Q: What does r2SCAN+D4 give for SbSBrCl6 (space group Fmm2)?
A: The calculated smallest direct gap is 2.06 eV.

Task: estimate the MACE-MPA-0 (machine-learned potential) result for IrO2 (space group P42/mnm) (+2.4% biaxial strain in the (001) plane).
Answer: strain energy E_s 14.17 meV per atom and average of the two in-plane principal stresses (tension taken as positive) 8.169 GPa